Computed values

Crystal  Space group  System  Theory  Remark  Result
Rb4Cu2BiAs  Amm2  -  r2SCAN+rVV10  -  atomic volume 33.5 A^3/atom
Sr2Pd4AlGe3  P-4m2  -  r²SCAN  -  palladium 4d occupation number per atom 9.3; occupied Pd 4d band center relative to the Fermi level -3.55 eV; aluminum 3p occupation number per atom 2.1; occupied Al 3p band center relative to the Fermi level -2.92 eV; germanium 4s occupation number per atom 1.5; occupied Ge 4s band center relative to the Fermi level -8.75 eV
CoTi4Te4  Ibam  -  r2SCAN+rVV10  -  calculated electronic band gap Eg with SOC included 0.00 eV
TaNiRh  P63/mmc  -  r²SCAN  -  imaginary part of the interband dielectric function at 0.5 eV 72; imaginary part of the interband dielectric function at 0.75 eV 57; imaginary part of the interband dielectric function at 1 eV 40; imaginary part of the interband dielectric function at 1.25 eV 38; imaginary part of the interband dielectric function at 1.5 eV 27; imaginary part of the interband dielectric function at 2 eV 16
Ba2AuN  R-3m  -  HSE  -  calculated direct band gap 1.14 eV; calculated electronic band gap Eg with SOC included 1.00 eV
Ni4GeSi3  Pm  -  r²SCAN  -  elastic modulus c11 279 GPa; elastic modulus c12 167 GPa; elastic modulus c13 102 GPa; elastic modulus c22 225 GPa; elastic modulus c23 141 GPa; elastic modulus c33 235 GPa
Bi2MgS4  C2/m  V_S, Wyckoff 4i, at 0.17 0 0.68 in direct coordinates  r2SCAN with HSE06 band edges  further charges may be stable  E_ZPL (hole capture, initial charge 0) 1.17 eV; lattice reorganization energy λ (h⁺ capture, initial q = 0) 0.48 eV; average vibrational quantum for hole capture by a center of charge 0 18 meV; Huang–Rhys factor S (lower bound, hole capture, q = 0) 26.9; classical barrier for nonradiative hole capture in charge state 0 0.25 eV; peak photon energy emitted if hole capture by the 0 charge state is radiative 0.69 eV
Lu3O2F5  Pnma  -  r²SCAN  -  ⟨q_Bader⟩(Lu) 2.30 e; ⟨q_Bader⟩(O) -1.40 e; ⟨q_Bader⟩(F) -0.82 e